Calculated properties

According to r2SCAN, Hf2GeC MAX phase has a N(EF) of 0.35 per eV per atom. According to r2SCAN+rVV10, At4 Cs2 Eu1 (I4/mmm, No. 139) has an electron effective mass m* of 0.29 mₑ. According to PBEsol, a Se-on-S substitution (SeS) (site 2 of 2) in ordered Mg0.5Zn0.5S (Pna21, No. 33) (1 in every 16 substituted) has an a-axis lattice constant of 6.773 Å, a unit cell dimension b of 7.839 Å, a unit-cell parameter c of 6.348 Å, a mean distance between the dopant and its 4 nearest neighbours of 2.491 Å and a relative variation of the volume per atom of 0.941 %. According to r2SCAN+U, La2ZnVO6 (P21/c) has a Pugh ratio (K/G) of 2.36, a P-wave velocity VP of 6.17 km s⁻¹, a transverse speed of sound of 3.21 km s⁻¹, a Debye-averaged speed of sound of 3.60 km s⁻¹, a TD of 465 K and a minimum phonon thermal conductivity of 1.3 W m-1 K-1. According to r2SCAN, 9R-ZnS (R3m) has a mn* parallel to the (001) plane of 0.21 mₑ and a me* along c of 0.19 mₑ. When ZnS (wurtzite, P63mc) is measured, the electron mass is 0.28 m_e (in the basal plane) and the electron mass is 0.28 m_e (along c). At the phonons alone in r2SCAN, at 300 K level, Ge1 N3 Ti4 (P63/mmc, No. 194) shows an electron MFP at room temperature from r²SCAN of 3.9 nm. According to r2SCAN, LiRhO2 (Fd-3m) has a maximum phonon frequency of 621 cm^-1, a maximum ωLO(Γ) of 621 cm^-1, a mean vibrational frequency of 353 cm^-1, an equivalent Debye temperature for the first phonon frequency moment of 677 K, a max. phononic bandgap width of 11 cm^-1 and a zero-point vibrational energy of 65.7 meV per atom. At the r2SCAN+U+rVV10 shifted to the HSE06 gap level, Cl6 Cu1 K1 V1 (C2, No. 5) shows a calculated absorption onset relative to the band gap of 0.11 eV, an optical absorption edge at 10 μm⁻¹ (direct transitions only) of 3.66 eV, a direct absorption coefficient at 589 nm of 0.00 per μm and a maximum theoretical PV efficiency for a 0.5-micrometer-thick absorber (direct absorption only) of 9.9 %. At the r2SCAN with the gap of HSE06, with independent particles level, Ca1 Ge1 N2 (I-42d, No. 122) shows an extinction coefficient k of the film at 193 nm of 1.28 and a refractive index n of the film at 193 nm of 2.89. At the r2SCAN with spin–orbit coupling level, electron transport in Ba1 P2 (P21/c, No. 14) (remark: The undoped crystal's own electrons and holes change the coefficient by 10 μV/K or more up to 10¹⁹ per cm³ at 900 K, and the second set's often at heavier doping and lower temperature too. Those values hang on the gap, and on giving electrons and holes the same relaxation time. r2SCAN usually makes a gap too narrow. HSE06 gives these bands a gap of 1.12 eV) shows a Seebeck coefficient α for a doping density of 1e+18/cm³ at room temperature of -425 μV K⁻¹, a Seebeck coefficient α for a doping density of 1e+19/cm³ at room temperature of -233 μV K⁻¹, a Seebeck coefficient α for a doping density of 1e+20/cm³ at room temperature of -80 μV K⁻¹ and a Seebeck coefficient α for a doping density of 1e+21/cm³ at room temperature of -44 μV K⁻¹. According to r2SCAN+rVV10, C20H20S2 (P-1, No. 2) has an elastic constant C44 of 7.2 GPa, an elastic constant C55 of 9.8 GPa, an elastic constant C66 of 8.4 GPa, an elastic constant C14 of -3.9 GPa, an elastic constant C15 of -2.2 GPa and an elastic constant C16 of 1.4 GPa. According to PBEsol+DMFT, the (100) surface of Fe2 Ge2 Y1 (I4/mmm, No. 139) (3.9 Å thick layer) has a max. long-lived d moment (PM state) of 1.196 μB, a max. d-shell μ_inst of 2.052 μB and a quasi-particle mass in units of the bare band mass of 2.789.